First-principles data

| crystal | symmetry | theory | remark | result |
|---|---|---|---|---|
| RuSn2 | I4/mcm | PBEsol+DMFT | - | γel 5.250 mJ/(mol K²) |
| Ce1 Pd1 Rb1 Te3 | P2_1/m, No. 11 | r2SCAN+rVV10 | - | E_hull 125 meV per atom; atomisation energy per atom 3.97 eV atom⁻¹; Fermi-level density of states 0.26 per eV per atom; bare linear specific-heat coefficient γb 3.60 mJ/(mol K²); calculated density 5.65 g/cm^3; ΔHf (incl. SOC) -1.111 eV atom⁻¹ |
| Sc2Zn | Pnma | r2SCAN meta-GGA | - | E_hull 0.0 meV per atom; atomisation energy per atom 3.47 eV atom⁻¹; Fermi-level density of states 0.37 per eV per atom; bare linear specific-heat coefficient γb 2.64 mJ/(mol K²); calculated density 4.21 g/cm^3 |
| Cu6 Lu1 O22 Ta7 | C2, No. 5 | r2SCAN+U, harmonic | - | r2SCAN+U top-to-bottom frequency ratio of the first phonon gap (1 if gapless) 1.01; r2SCAN+U ZPE 63.2 meV per atom; lattice vibrational entropy at 298 K from r²SCAN+U harmonic phonons 828 J/(mol K) |
| As1 O1 P1 Ti6 | Cm, No. 8 | PBEsol+DMFT | - | γel 17.991 mJ/(mol K²) |
| In2 La8 Zn1 | C2/m, No. 12 | r2SCAN meta-GGA | - | E_hull 26 meV per atom; atomisation energy per atom 3.75 eV atom⁻¹; Fermi-level density of states 0.97 per eV per atom; bare linear specific-heat coefficient γb 25.3 mJ/(mol K²); calculated density 6.52 g/cm^3 |
| TlClO3 | R3m | r2SCAN meta-GGA | - | CV,m at 50 K 46.5 J/(mol K); CV,m at 100 K 66.0 J/(mol K); CV,m at 200 K 82.5 J/(mol K); CV,m at 298 K 94.5 J/(mol K); CV,m at 600 K 113.0 J/(mol K); CV,m at 1000 K 120.0 J/(mol K) |
| Ce2 Ir2 Pb1 | P4/mbm, No. 127 | r2SCAN meta-GGA | - | E_hull 3 meV per atom; atomisation energy per atom 5.77 eV atom⁻¹; Fermi-level density of states 0.91 per eV per atom; bare linear specific-heat coefficient γb 10.70 mJ/(mol K²); calculated density 13.04 g/cm^3; ΔHf (incl. SOC) -0.747 eV atom⁻¹ |
| Mg16IrAl12 | R3m | r2SCAN meta-GGA | - | E_hull 53 meV per atom; atomisation energy per atom 2.74 eV atom⁻¹; Fermi-level density of states 0.32 per eV per atom; bare linear specific-heat coefficient γb 22.0 mJ/(mol K²); calculated density 2.70 g/cm^3; ΔHf (incl. SOC) -0.061 eV atom⁻¹ |
| Ag1 In5 Sr6 | Cmmm, No. 65 | r2SCAN meta-GGA | - | E_hull 33 meV per atom; atomisation energy per atom 2.62 eV atom⁻¹; Fermi-level density of states 0.62 per eV per atom; bare linear specific-heat coefficient γb 17.5 mJ/(mol K²); calculated density 5.09 g/cm^3 |
| Mg3CrHf2N6 | C2/m | r2SCAN meta-GGA | - | E_hull 62 meV per atom; atomisation energy per atom 5.52 eV atom⁻¹; Fermi-level density of states 0.27 per eV per atom; bare linear specific-heat coefficient γb 7.6 mJ/(mol K²); calculated density 7.40 g/cm^3; ΔHf (incl. SOC) -1.348 eV atom⁻¹ |
| As2 Se3 Si1 Y6 | C2/m, No. 12 | r2SCAN meta-GGA | - | E_hull 6 meV per atom; atomisation energy per atom 5.41 eV atom⁻¹; Fermi-level density of states 0.28 per eV per atom; bare linear specific-heat coefficient γb 8.0 mJ/(mol K²); calculated density 5.35 g/cm^3 |
| amorphous Ni63Si20B17 | - | r2SCAN meta-GGA | a learned potential made the glass | DOS(EF) 0.41 per eV per atom; γ_band 1.17 ×10⁻⁴ k_B/K per atom |
| Cd1 La1 O1 Sb1 | P4/nmm, No. 129 | r2SCAN meta-GGA | - | CV,m at 50 K 39.2 J/(mol K); CV,m at 100 K 67.2 J/(mol K); CV,m at 200 K 87.2 J/(mol K); CV,m at 298 K 93.6 J/(mol K); CV,m at 600 K 98.0 J/(mol K); CV,m at 1000 K 99.2 J/(mol K) |
| Ba1 O6 Ti2 Zr1 | P4/mmm, No. 123 | PBEsol+DMFT | - | γel 15.34 mJ/(mol K²) |
| Eu2 Ga3 Ir1 | P6_3/mmc, No. 194 | r2SCAN meta-GGA | - | E_hull 0.0 meV per atom; atomisation energy per atom 4.03 eV atom⁻¹; Fermi-level density of states 0.81 per eV per atom; bare linear specific-heat coefficient γb 11.52 mJ/(mol K²); calculated density 9.85 g/cm^3; ΔHf (incl. SOC) -0.702 eV atom⁻¹ |